Au2P2Se3O [Cm]; HSE06+D3(BJ) (remark: without LO-TO splitting); top zone-centre optical mode: 986 cm^-1
tetragonal ordered MgGe₀.₅Si₀.₅As₂ [No. 82]; PET-OMat-S (machine-learned potential) (remark: without LO-TO splitting); top zone-centre optical mode: 367 cm^-1
tetragonal Au₂ZnCl₄ [No. 121]; DFT (PBEsol) (remark: without LO-TO splitting); top zone-centre optical mode: 287 cm^-1
AuIn3As2Te2 [P-4m2], at 4 GPa; DFT (r2SCAN) (remark: without LO-TO splitting); top zone-centre optical mode: 227 cm^-1
CsN3 [P4/mmm]; DFT (r2SCAN) (remark: without LO-TO splitting); top zone-centre optical mode: 2191 cm^-1; vs experiment: CsN3 (I4/mcm): highest zone-centre phonon = 2022 cm⁻¹ (azide antisymmetric stretch (nu3), infrared active)
orthorhombic HfV₂O [No. 65]; DFT (PBEsol) (remark: without LO-TO splitting); top zone-centre optical mode: 469 cm^-1
gamma-H₄NBr [No. 129], under uniaxial strain of +1.5% in the [100] direction, other dimensions fixed; r2SCAN+D3(BJ) (remark: without LO-TO splitting); top zone-centre optical mode: 3267 cm^-1; vs experiment: unstrained H4NBr (phase II, disordered cubic (CsCl type), P-43m): highest zone-centre phonon = 3135 cm⁻¹ (single crystal, 300 K, F2 N-H stretch (nu3), highest Raman-active fundamental, Raman scattering)
tetragonal TiTa₂Mo [No. 123]; DFT (PBEsol) (remark: without LO-TO splitting); top zone-centre optical mode: 248 cm^-1
monoclinic TaNbCSe₂ [No. 12]; r2SCAN+D3(BJ) (remark: without LO-TO splitting); top zone-centre optical mode: 612 cm^-1
tetragonal Ni₂AuSi [No. 123]; SevenNet-0 (machine-learned potential) (remark: without LO-TO splitting); top zone-centre optical mode: 231 cm^-1
AuAlS2 [P42/m]; MACE-MPA-0 (machine-learned potential) (remark: without LO-TO splitting); top zone-centre optical mode: 447 cm^-1
BeZn3S4 [R3m]; DFT (r2SCAN) (remark: without LO-TO splitting); top zone-centre optical mode: 595 cm^-1
TiPtZnIn [F-43m]; DFT (r2SCAN) (remark: without LO-TO splitting); top zone-centre optical mode: 183 cm^-1
cubic Ba₂CaH₆ [No. 225]; vdW-DF3-opt2 (remark: without LO-TO splitting); top zone-centre optical mode: 1194 cm^-1
CdPb3Sn2S6 [Pm], at 6 GPa; DFT (PBEsol) (remark: without LO-TO splitting); top zone-centre optical mode: 267 cm^-1
tetragonal CuGa₂SbSe₂ [No. 119]; PET-MAD-S 1.6 (machine-learned potential) (remark: without LO-TO splitting); top zone-centre optical mode: 237 cm^-1